DFT results

At the MS-B86bl level, rhombohedral F6MoPb in R-3, no. 148 shows a total spin moment of 2.0 μB/formula unit.